First-principles data

* zirconium ditelluride (No. 164): PBE+D3(BJ) unit cell volume (3 atoms) 85.07 Å³
* La3Cu7Si4 (No. 12): r2SCAN cell volume V 485.8 Å³, number of atoms in the cell 28, volume per atom 17.35 Å³
* RuMoN (P4/nmm): MACE-MPA-0 (machine-learned potential) (remark: doubtful: it relaxed to a cell whose proportions differ from the given one's by over 8%) volume of the unit cell (6 atoms) 69.17 Å³
* Ca3SnSe4 (No. 123): PBEsol unit cell volume 205.4 Å³, number of atoms in the cell 8
* MgFe7Sc15InS32 (No. 160): r2SCAN unit cell volume (hexagonal axes, Z = 3) 3503 Å³
* TiGeSb (No. 62): r2SCAN conventional cell volume (Z = 4) 227.8 Å³
* Ru3Ag2Ni7 (P3m1): PBEsol unit cell volume (Z = 1) 148.2 Å³, volume per atom 12.35 Å³
* PbFCl-type lanthanum fluoride selenide: PBEsol unit cell volume 119.4 Å³, number of atoms in the cell 6, volume per atom 19.90 Å³
* Tl2InTaS5 (No. 87): r2SCAN volume of the unit cell (36 atoms) 943.6 Å³
* Rb2H2S (C2/c): LDA unit cell volume (Z = 4) 425.4 Å³, volume per atom 21.27 Å³
* HfZrTiN3 (Imm2): PBEsol volume of the conventional unit cell 130.8 Å³, number of formula units Z 2, volume per atom 10.90 Å³
* Hg2ReO5 (P-1): r2SCAN+rVV10 volume of the unit cell 554.6 Å³, number of formula units Z 4, volume per atom 17.33 Å³